With HSE06, we obtain for Ba2WO5 (Pnma) (+1.5% biaxial strain in the (001) plane) a longest Ba bond length in the first coordination shell of 3.115 angstrom and a strain perpendicular to the (001) plane of -1.137 %.